compound	symmetry	functional	result
La2MgTcO6	C2/m	r²SCAN	E_hull 9 meV per atom; E_coh per atom 6.34 eV/atom; crystallographic density D_x 6.60 g/cc
Ga3AlN3As	P3m1	r²SCAN	lowest zone-center optical phonon frequency (negative if imaginary) 67.50 cm⁻¹